Calculated properties

Q: What does r²SCAN+rVV10 with HSE06 band edges give for Fd-3m YNi2(111) on P-3m1 CaMg2As2(0001) (remark: this method failed a lab check: a barrier's change between two metals on one substrate)?
A: The φBn is 0.367 eV and the φBp is 1.48 eV.

Q: What does r²SCAN+rVV10 with HSE06 band edges give for cubic ZrRu(100) deposited on cubic In₂O₃(100) (remark: this method failed a lab check: a barrier's change between two metals on one substrate)?
A: The φBn is -0.66 eV and the φBp is 3.27 eV.